DFT results

| Formula | Symmetry | Case | Method | Average lateral strain [%] |
|---|---|---|---|---|
| famatinite-type GaIn$_{3}$As$_{4}$ | No. 121 | under uniaxial strain of -1.5% in the [001] direction | r2SCAN meta-GGA | 0.521 |